First-principles data

We ran r2SCAN on La5Cu2Sb [I4/mcm, tetragonal] and found that its M_tot per f.u. is 0.38 Bohr magnetons.
We ran r2SCAN on barium manganese arsenide [I4/mmm, tetragonal] and found that its magnetic moment per formula unit is 0.00 μB.